HSE06 + SOC predicts that conduction electrons in cubic calcium metatantalate has a thermopower at 900 K for a doping level of 1e+18 cm⁻³ of -679 μV/K, a thermopower at 900 K for a doping level of 1e+19 cm⁻³ of -482 μV/K, a thermopower at 900 K for a doping level of 1e+20 cm⁻³ of -289 μV/K and a thermopower at 900 K for a doping level of 1e+21 cm⁻³ of -128 μV/K.
r2SCAN + SOC gives holes in Bi2In2Se5 [P-3m1] (remark: The undoped crystal's own electrons and holes change the coefficient by 10 μV/K or more up to 10²⁰ per cm³ at 300 K, up to 10²¹ at 600 K and up to 10²¹ at 900 K, and the second set's often at heavier doping and lower temperature too. Those values, of which some even have their sign reversed, hang on the overlap, and on giving electrons and holes the same relaxation time. r2SCAN can close a real gap. HSE06 gives these bands no gap) a thermopower at 900 K for a doping level of 1e+19 cm⁻³ of -3 μV/K and a thermopower at 900 K for a doping level of 1e+21 cm⁻³ of 22 μV/K.